| Compound | Space group | Case | Functional | Remark | Result |
|---|---|---|---|---|---|
| ScTiCo4 | F-43m, No. 216 | - | PBEsol+DMFT | - | largest local d moment surviving at long times in the paramagnet 0.231 μ_B; largest equal-time local magnetic moment of any d shell 1.640 μ_B; quasiparticle mass enhancement 1.439 |
| K2SeBr6 | P4/mnc | - | r2SCAN and r2SCAN+rVV10 | has imaginary modes | low-frequency dielectric constant 10 |
| HfPd2Pt5 | Fmmm | - | r²SCAN | - | average Bader charge of Hf 1.98 e; average Bader charge of Pd -0.01 e; average Bader charge of Pt -0.39 e |
| Sr4BiPO | I4mm | (100) surface, ending in Sr4BiPO over Sr4BiPO | r2SCAN+rVV10 | - | E_vac − EF 2.8 eV |
| Ag2P2O7 | C2/m, No. 12 | - | r²SCAN | - | average Bader charge of Ag 1.16 e; average Bader charge of P 3.88 e; average Bader charge of O -1.44 e |
| YCu2Au4 | I4/mmm, No. 139 | - | r²SCAN | - | interband ε2 averaged over 800–2500 nm 42 |
| NaLiZnO2 | P3m1 | -2.4% uniaxial strain along [0001] | vdW-DF | - | calculated minimum vertical band gap 1.737 eV |
| Ba6Tc2ON6 | R-3, No. 148 | - | r²SCAN | - | Tc quadrupolar coupling magnitude 74.6 MHz; highest-frequency Tc NQR line 12.4 MHz; EFG Vzz (O) 0.20 ×10²¹ V/m²; EFG asymmetry parameter η at the O site 0.77; O quadrupolar coupling magnitude 0.127 MHz; highest-frequency O NQR line 0.035 MHz |
| chalcopyrite LiAlTe2 | - | - | r2SCAN+rVV10 | - | root-mean-square displacement of Li along one axis at 0 K 0.096 Å; root-mean-square displacement of Al along one axis at 0 K 0.055 Å; root-mean-square displacement of Te along one axis at 0 K 0.044 Å |
| theta-TaN | - | - | r²SCAN | - | elastic stiffness C11 681 GPa; elastic stiffness C12 214 GPa; elastic stiffness C13 151 GPa; elastic stiffness C33 864 GPa; elastic stiffness C44 250 GPa |
| LuU4O4S5 | I4/mmm, No. 139 | - | r²SCAN | - | density of states at the Fermi energy 0.32 per eV per atom |
| Ca3Ge0.762Sn0.238O | Pm-3m, No. 221 | random solid solution | r²SCAN | - | formation enthalpy -1.8 eV per atom |